First-principles data

1. Nb2WMo [P4/mmm]: PET-OMat-S (machine-learned potential) unit-cell volume 68.11 Å³, number of formula units Z 1, volume per atom 17.03 Å³
2. NaBaTi2O6 [P4/mmm]: LDA unit-cell volume (10 atoms) 117.6 Å³, volume per atom 11.76 Å³
3. HfO2 [Pca21]: vdW-DF unit-cell volume (12 atoms) 140.1 Å³
4. NdYSc2O6 [Ibca]: r2SCAN unit-cell volume (80 atoms) 1116 Å³
5. NaBaLaBr6 [P3]: mBEEF unit-cell volume (Z = 1) 284.5 Å³, volume per atom 31.62 Å³
6. Hf2SiGeO8 [Immm]: PBE unit-cell volume 259.1 Å³, number of formula units Z 2
7. Sr2CuGa3 [Fmmm]: r2SCAN unit-cell volume (48 atoms) 1186 Å³
8. Mo2Al [Fm-3m]: EAM (force field) unit-cell volume (12 atoms) 223.4 Å³
9. hcp gadolinium [P6_3/mmc]: HSEsol unit-cell volume (2 atoms) 66.54 Å³
10. NbRu5Ge4 [P4/mmm]: r2SCAN unit-cell volume 140.1 Å³, number of formula units Z 1
11. SrOBr [C2/m]: MACE-MPA-0+D3(BJ) (machine-learned potential) unit-cell volume (12 atoms) 295.2 Å³
12. WCu2Ag [P4/mmm]: r2SCAN unit-cell volume (Z = 1) 56.10 Å³, volume per atom 14.03 Å³
13. TiTaNbC3 [Pm]: SevenNet-l3i5 (machine-learned potential) unit-cell volume (12 atoms) 131.8 Å³
14. Cd3Zn2TeSe4 [Cm]: Stillinger-Weber (force field) unit-cell volume 533.2 Å³, number of atoms in the cell 20
15. CsP5 [Pmc21]: r2SCAN+rVV10 unit-cell volume 641.0 Å³, number of formula units Z 4
16. PtSi2 [Pa-3]: r2SCAN unit-cell volume (12 atoms) 203.4 Å³
17. antifluorite Na2S [Fm-3m]: BLYP unit-cell volume (Z = 4) 290.6 Å³, volume per atom 24.22 Å³
18. ordered Hf1.5Zr0.5GaC [P3m1]: r2SCAN unit-cell volume (8 atoms) 131.3 Å³
19. Hg3ZnCl8 [R-3m]: r2SCAN+rVV10 unit-cell volume (hexagonal axes, 36 atoms) 879.1 Å³, volume per atom 24.42 Å³
20. Ta2Mo2CN [I-4m2]: PBEsol unit-cell volume (12 atoms) 150.7 Å³
21. Zr2TiSe3H3I3 [Cm]: HSE06+D3 unit-cell volume (24 atoms) 477.6 Å³, volume per atom 19.90 Å³
22. Cs4CrS4 [I-42m]: PET-OMat-S (machine-learned potential) unit-cell volume 688.7 Å³, number of formula units Z 2, volume per atom 38.26 Å³
23. YNiLiSi2 [I-4m2]: LAK unit-cell volume (10 atoms) 158.5 Å³, volume per atom 15.85 Å³
24. Tm3Pd2Hg3 [P-62m]: r2SCAN unit-cell volume 173.9 Å³, number of formula units Z 1, volume per atom 21.74 Å³
25. ZrScGa4 [P6/mmm]: r2SCAN unit-cell volume 104.2 Å³, number of atoms in the cell 6
26. Li2Ba3I8 [C2/m]: r2SCAN+rVV10 unit-cell volume (26 atoms) 1180 Å³, volume per atom 45.38 Å³
27. AsSe (arsenic monoselenide) [Fm-3m]: PBEsol unit-cell volume (8 atoms) 172.7 Å³
28. NaV(HAsO4)(AsO4) [Pc]: r2SCAN+U unit-cell volume (26 atoms) 303.7 Å³
29. MgZrRh [P4/nmm]: LDA unit-cell volume (Z = 2) 104.1 Å³
30. K2OsBr6 (potassium hexabromoosmate) [C2/m]: r2SCAN unit-cell volume 560.0 Å³, number of formula units Z 2, volume per atom 31.11 Å³
31. LiTaO3 (lithium tantalate) [R-3c]: r2SCAN unit-cell volume (hexagonal axes, Z = 6) 320.3 Å³, volume per atom 10.68 Å³
32. Hf5Nb3N8 [P2/m]: PBE unit-cell volume (16 atoms) 182.0 Å³